DFT results

Te3S2O15 (P-1) by r2SCAN+D4 -> bulk modulus 45 GPa
Sr2AuGa (Amm2) by r²SCAN -> bulk modulus 35 GPa
Hf4AgAu (P4/mmm) by r²SCAN -> bulk modulus 131 GPa
VB3 (Amm2) by r²SCAN -> bulk modulus 286 GPa
Sc2ZrSe4 (C2/m) by r²SCAN -> bulk modulus 67 GPa
La5B4N9 (Pbcm) by r²SCAN -> bulk modulus 133 GPa
Ga5Ag3Ba2 (P-4m2) by r²SCAN -> bulk modulus 55 GPa
In2Sc3Te6 (C2/m) by r2SCAN+rVV10 -> bulk modulus 36 GPa
Ge19P4Br4 (P-43n) by r²SCAN -> bulk modulus 76 GPa
NbO(PO4) (niobyl phosphate) (P4/n) by r²SCAN -> bulk modulus 61 GPa
Ta2Ni4Al3Ga3 (I4/mmm) by MACE-MPA-0 (machine-learned potential) -> bulk modulus 171 GPa
Nb3UO10 (Fddd) by r2SCAN+U -> bulk modulus 156 GPa
Be2SeTe (I-42d) by PBEsol -> bulk modulus 69 GPa
ScYCs2Se4 (P-3m1), on the lattice of Cs2YScS4 by PBEsol -> bulk modulus 66 GPa
MgCaBaAs2 (Cmc21) by r2SCAN+rVV10 -> bulk modulus 45 GPa
Pt2HfScLa (I-4m2) by HSE06 -> bulk modulus 113 GPa
Y3PtAl3Si2 (P-62m) by r²SCAN -> bulk modulus 104 GPa
PtCo3Mn4 (Pmmm) by r²SCAN -> bulk modulus 194 GPa
Ga2CoMn (I4/mmm) by r²SCAN -> bulk modulus 130 GPa
BiAgSBr2 (Cmcm) by r2SCAN+rVV10 -> bulk modulus 44 GPa
MgCa4Te5 (R-3m) by r2SCAN+rVV10 -> bulk modulus 43 GPa
FeCuBaF7 (C2) by r2SCAN+U -> bulk modulus 67 GPa
Sn2CrF6 (P-1) by r2SCAN+U+rVV10 -> bulk modulus 24 GPa
layered perovskite distrontium ruthenate (I4/mmm) by BEEF-vdW -> bulk modulus 123 GPa